Computed values

[r²SCAN] K2NiF4-type Pr₂NiO₄: Neel temperature without 4f moments = 270 K, mean field temperature without 4f moments = 607 K, Curie Weiss temperature without 4f moments = -547 K, magnon bandwidth = 181 meV, fastest magnon speed = 75 km/s, slowest magnon speed = 1.5 km/s